First-principles data

TaKB2O6 (Pmn2_1), n-type conduction; HSE06 with spin–orbit coupling; max. power factor/τ (Seebeck magnitude ≥ 100 μV/K, T = 300 K): 7.2 ×10¹⁰ W/(m K² s)
Sr3Ta2O8 (strontium tantalum oxide) (R-3m), n-type conduction; r²SCAN with spin–orbit coupling; maximum S²σ/τ at 300 K: 2.8 ×10¹⁰ W/(m K² s); maximum S²σ/τ at 600 K: 7.7 ×10¹⁰ W/(m K² s); maximum S²σ/τ at 900 K: 14 ×10¹⁰ W/(m K² s)
Zn2SnTe4 (zinc tin telluride) (P-42m), n-type conduction; r²SCAN with spin–orbit coupling (remark: The undoped crystal's own electrons and holes change the coefficient by 10 μV/K or more up to 10¹⁹ per cm³ at 300 K, up to 10¹⁹ at 600 K and up to 10²⁰ at 900 K, and the second set's often at heavier doping and lower temperature too. Those values hang on the gap, and on giving electrons and holes the same relaxation time. r2SCAN usually makes a gap too narrow. HSE06 gives these bands a gap of 0.19 eV); max. power factor/τ (Seebeck magnitude ≥ 100 μV/K, T = 600 K): 9.4 ×10¹⁰ W/(m K² s); max. power factor/τ (Seebeck magnitude ≥ 100 μV/K, T = 900 K): 17 ×10¹⁰ W/(m K² s)
KCa4B3O9 (Ama2), p-type transport; HSE06 with spin–orbit coupling (remark: The holes are so heavy that they may hop rather than move in bands, which the calculation assumes); maximum S²σ/τ at 300 K: 6.2 ×10¹⁰ W/(m K² s); maximum S²σ/τ at 600 K: 6.0 ×10¹⁰ W/(m K² s); maximum S²σ/τ at 900 K: 5.0 ×10¹⁰ W/(m K² s)
HgCu2SiSe4 (Pmn2_1), p-type transport; r²SCAN with spin–orbit coupling (remark: The undoped crystal's own electrons and holes change the coefficient by 10 μV/K or more up to 10¹⁹ per cm³ at 600 K and up to 10²⁰ at 900 K, and the second set's often at heavier doping and lower temperature too. Those values, of which some even have their sign reversed, hang on the gap, and on giving electrons and holes the same relaxation time. r2SCAN usually makes a gap too narrow. HSE06 gives these bands a gap of 1.01 eV); maximum S²σ/τ at 300 K: 8.5 ×10¹⁰ W/(m K² s); maximum S²σ/τ at 600 K: 27 ×10¹⁰ W/(m K² s); maximum S²σ/τ at 900 K: 42 ×10¹⁰ W/(m K² s)
Cu2ZnGeTe3S (Cm), electrons; HSE06 with spin–orbit coupling; max. power factor/τ (Seebeck magnitude ≥ 100 μV/K, T = 300 K): 1.9 ×10¹⁰ W/(m K² s); max. power factor/τ (Seebeck magnitude ≥ 100 μV/K, T = 600 K): 11 ×10¹⁰ W/(m K² s)
PbZrO3 (Pba2), holes; HSE06 with spin–orbit coupling; maximum S²σ/τ at 300 K: 13 ×10¹⁰ W/(m K² s); maximum S²σ/τ at 600 K: 31 ×10¹⁰ W/(m K² s); maximum S²σ/τ at 900 K: 45 ×10¹⁰ W/(m K² s)
PtSnO4 (I41md), electrons; HSE06 with spin–orbit coupling; maximum S²σ/τ at 300 K: 9.7 ×10¹⁰ W/(m K² s); maximum S²σ/τ at 600 K: 27 ×10¹⁰ W/(m K² s); maximum S²σ/τ at 900 K: 41 ×10¹⁰ W/(m K² s)
AgHg2InS4 (silver mercury indium sulfide) (I-42m), p-type transport; r²SCAN with spin–orbit coupling (remark: The undoped crystal's own electrons and holes change the coefficient by 10 μV/K or more up to 10¹⁹ per cm³ at 600 K and up to 10²⁰ at 900 K, and the second set's often at heavier doping and lower temperature too. Those values, of which some even have their sign reversed, hang on the gap, and on giving electrons and holes the same relaxation time. r2SCAN usually makes a gap too narrow. HSE06 gives these bands a gap of 0.90 eV); maximum S²σ/τ at 300 K: 12 ×10¹⁰ W/(m K² s); maximum S²σ/τ at 600 K: 34 ×10¹⁰ W/(m K² s); maximum S²σ/τ at 900 K: 55 ×10¹⁰ W/(m K² s)
low-cristobalite AlPO4, n-type conduction; HSE06 with spin–orbit coupling; maximum S²σ/τ at 300 K: 3.1 ×10¹⁰ W/(m K² s); maximum S²σ/τ at 600 K: 8.6 ×10¹⁰ W/(m K² s); maximum S²σ/τ at 900 K: 16 ×10¹⁰ W/(m K² s)
HgZn3Se4 (mercury zinc selenide) (Pmn2_1), n-type conduction; r²SCAN with spin–orbit coupling; maximum S²σ/τ at 300 K: 1.2 ×10¹⁰ W/(m K² s); maximum S²σ/τ at 600 K: 3.4 ×10¹⁰ W/(m K² s); maximum S²σ/τ at 900 K: 6.1 ×10¹⁰ W/(m K² s)
Ca2MgTeO6 (P21/c), holes; r²SCAN with spin–orbit coupling (remark: The holes are so heavy that they may hop rather than move in bands, which the calculation assumes); maximum S²σ/τ at 300 K: 14 ×10¹⁰ W/(m K² s); maximum S²σ/τ at 600 K: 16 ×10¹⁰ W/(m K² s); maximum S²σ/τ at 900 K: 16 ×10¹⁰ W/(m K² s)
iron pyrite (FeS2), p-type transport; r²SCAN with spin–orbit coupling (remark: The undoped crystal's own electrons and holes change the coefficient by 10 μV/K or more up to 10¹⁸ per cm³ at 600 K and up to 10²⁰ at 900 K, and the second set's often at heavier doping and lower temperature too. Those values, of which some even have their sign reversed, hang on the gap, and on giving electrons and holes the same relaxation time. r2SCAN usually makes a gap too narrow; The holes are so heavy that they may hop rather than move in bands, which the calculation assumes); maximum S²σ/τ at 300 K: 24 ×10¹⁰ W/(m K² s); maximum S²σ/τ at 600 K: 31 ×10¹⁰ W/(m K² s); maximum S²σ/τ at 900 K: 30 ×10¹⁰ W/(m K² s)
Ga2S3 (gallium sulfide) (Imm2), p-type transport; HSE06 with spin–orbit coupling; maximum S²σ/τ at 300 K: 11 ×10¹⁰ W/(m K² s); maximum S²σ/τ at 600 K: 29 ×10¹⁰ W/(m K² s); maximum S²σ/τ at 900 K: 42 ×10¹⁰ W/(m K² s)
cubic BaBiO3 (Fm-3m), electrons; HSE06 with spin–orbit coupling; maximum S²σ/τ at 300 K: 8.1 ×10¹⁰ W/(m K² s); maximum S²σ/τ at 600 K: 22 ×10¹⁰ W/(m K² s); maximum S²σ/τ at 900 K: 37 ×10¹⁰ W/(m K² s)
Cs2CO3 (Pnma), n-type conduction; HSE06 with spin–orbit coupling; maximum S²σ/τ at 300 K: 3.1 ×10¹⁰ W/(m K² s); maximum S²σ/τ at 600 K: 8.7 ×10¹⁰ W/(m K² s); maximum S²σ/τ at 900 K: 15 ×10¹⁰ W/(m K² s)
BaAgAs (P63/mmc), electrons; HSE06 with spin–orbit coupling; max. power factor/τ (Seebeck magnitude ≥ 100 μV/K, T = 300 K): 19 ×10¹⁰ W/(m K² s)
HgCu2SiTe3Se (Cm), p-type transport; HSE06 with spin–orbit coupling; max. power factor/τ (Seebeck magnitude ≥ 100 μV/K, T = 300 K): 3.3 ×10¹⁰ W/(m K² s); max. power factor/τ (Seebeck magnitude ≥ 100 μV/K, T = 600 K): 19 ×10¹⁰ W/(m K² s)
Sr3Sn2O7 (I4/mmm), electrons; HSE06 with spin–orbit coupling; maximum S²σ/τ at 300 K: 2.5 ×10¹⁰ W/(m K² s); maximum S²σ/τ at 600 K: 6.8 ×10¹⁰ W/(m K² s); maximum S²σ/τ at 900 K: 12 ×10¹⁰ W/(m K² s)
cubic MoZnSr2O6, p-type transport; r²SCAN with spin–orbit coupling; maximum S²σ/τ at 300 K: 65 ×10¹⁰ W/(m K² s); maximum S²σ/τ at 600 K: 120 ×10¹⁰ W/(m K² s); maximum S²σ/τ at 900 K: 140 ×10¹⁰ W/(m K² s)
GeSb2Se4 (R3m), n-type conduction; HSE06 with spin–orbit coupling; max. power factor/τ (Seebeck magnitude ≥ 100 μV/K, T = 300 K): 1.6 ×10¹⁰ W/(m K² s); max. power factor/τ (Seebeck magnitude ≥ 100 μV/K, T = 600 K): 32 ×10¹⁰ W/(m K² s)
C14H8Ag2N8 (P-1), n-type conduction; HSE06 with spin–orbit coupling; maximum S²σ/τ at 300 K: 5.5 ×10¹⁰ W/(m K² s); maximum S²σ/τ at 600 K: 11 ×10¹⁰ W/(m K² s); maximum S²σ/τ at 900 K: 13 ×10¹⁰ W/(m K² s)
SnHgCu2Se3S (Cm), p-type transport; r²SCAN with spin–orbit coupling (remark: The undoped crystal's own electrons and holes change the coefficient by 10 μV/K or more up to 10¹⁹ per cm³ at 300 K, up to 10²⁰ at 600 K and up to 10²⁰ at 900 K, and the second set's often at heavier doping and lower temperature too. Those values, of which some even have their sign reversed, hang on the gap, and on giving electrons and holes the same relaxation time. r2SCAN can close a real gap. HSE06 gives these bands a gap of 0.40 eV); maximum S²σ/τ at 300 K: 13 ×10¹⁰ W/(m K² s); maximum S²σ/τ at 600 K: 37 ×10¹⁰ W/(m K² s); maximum S²σ/τ at 900 K: 60 ×10¹⁰ W/(m K² s)
AgPdRhO4 (silver palladium rhodium oxide) (Imma), n-type conduction; r²SCAN with spin–orbit coupling (remark: The undoped crystal's own electrons and holes change the coefficient by 10 μV/K or more up to 10¹⁸ per cm³ at 300 K, up to 10¹⁹ at 600 K and up to 10²⁰ at 900 K, and the second set's often at heavier doping and lower temperature too. Those values hang on the gap, and on giving electrons and holes the same relaxation time. r2SCAN usually makes a gap too narrow. HSE06 gives these bands a gap of 1.21 eV); max. power factor/τ (Seebeck magnitude ≥ 100 μV/K, T = 300 K): 13 ×10¹⁰ W/(m K² s)